{"formula": "InScY₄Sb₆", "sg": "#8", "xc": "MACE-MPA-0 (machine-learned potential)", "remark": "without LO-TO splitting", "highest optical phonon frequency at Γ [cm-1]": 187}
{"formula": "W3Se2S4", "sg": "P3m1", "xc": "r²SCAN+rVV10", "remark": "without LO-TO splitting", "highest optical phonon frequency at Γ [cm-1]": 435}
{"formula": "Ca₃SeC₃", "sg": "#187", "case": "[0001] axis strained uniaxially by -2.25%", "xc": "GGA-PBEsol", "remark": "without LO-TO splitting", "highest optical phonon frequency at Γ [cm-1]": 1736}
{"formula": "TaAsTe", "sg": "#129", "xc": "MACE-MPA-0 (machine-learned potential)", "remark": "without LO-TO splitting", "highest optical phonon frequency at Γ [cm-1]": 222}